| crystal | space group | functional | result |
|---|---|---|---|
| GdFe4Ga8 | I4/mmm, tetragonal | r2SCAN | unit-cell volume (Z = 2) 387.9 Å³ |
| HfTa2C3 | Immm, orthorhombic | PET-OMAD-S (machine-learned potential) | unit-cell volume (Z = 2) 135.6 Å³ |
| MgRh | P-6m2 | r2SCAN | unit-cell volume (Z = 1) 30.24 Å³ |
| Hf3Ru2 | I4/mmm, tetragonal | r2SCAN | unit-cell volume (Z = 2) 177.5 Å³ |
| Nb10CuRh | C2/m, monoclinic | PBEsol | unit-cell volume 400.5 Å³; number of atoms in the cell 24 |
| Zr3N | R-3c, rhombohedral | AM05 | unit-cell volume (hexagonal axes, Z = 6) 423.9 Å³ |
| RbNaSi4O9 | R3 | r2SCAN | unit-cell volume (hexagonal axes, Z = 9) 2118 Å³ |
| ZrNiP | Pnma, orthorhombic | PBEsol | unit-cell volume 165.6 Å³; number of formula units Z 4 |
| LaLu3Zr4O14 | R-3m, rhombohedral | SevenNet-l3i5 (machine-learned potential) | unit-cell volume (hexagonal axes) 888.1 Å³; number of atoms in the cell 66; volume per atom 13.46 Å³ |
| Cr4PtGaS8 | F-43m | r2SCAN | unit-cell volume 996.4 Å³; number of formula units Z 4 |
| CaIrPb | Pnma | r2SCAN | unit-cell volume (12 atoms) 274.2 Å³ |
| TaTiC2 | P4/mmm, tetragonal | PET-OMAD-S (machine-learned potential) | unit-cell volume (4 atoms) 41.75 Å³ |
| Ba2ZnAgN | P4/mmm | WC | unit-cell volume 125.0 Å³; number of formula units Z 1 |
| lithium metaniobate | Amm2, orthorhombic | PBEsol | unit-cell volume (10 atoms) 122.7 Å³ |
| Nb22S36F7 | Cm, monoclinic | r2SCAN+rVV10 | unit-cell volume (130 atoms) 2963 Å³ |
| C15 ZrCo2 | - | r2SCAN | unit-cell volume (Z = 8) 320.1 Å³ |
| RaGa2Ge2 | I4/mmm, tetragonal | r2SCAN+rVV10 | unit-cell volume 243.6 Å³; number of atoms in the cell 10 |
| SnGeSi6O16 | C2, monoclinic | MACE-MPA-0 (machine-learned potential) | unit-cell volume (48 atoms) 797.3 Å³ |
| SrCaZr2O6 | Imm2, orthorhombic | PBEsol | unit-cell volume 266.1 Å³; number of formula units Z 2; volume per atom 13.30 Å³ |
| Ti5Sn | Cmmm | r2SCAN | unit-cell volume (12 atoms) 215.4 Å³; volume per atom 17.95 Å³ |
| B2 NbRu | Pm-3m | WC | unit-cell volume (Z = 1) 31.13 Å³ |
| BaRh2P2 | I4/mmm | r2SCAN+D3(BJ)+SOC | unit-cell volume (Z = 2) 194.7 Å³ |
| CdZnSe2 | Pmc21, orthorhombic | r2SCAN | unit-cell volume 205.2 Å³; number of formula units Z 2; volume per atom 25.65 Å³ |
| Al3Ga3PAs5 | R3 | PBEsol | unit-cell volume (hexagonal axes, 36 atoms) 804.9 Å³ |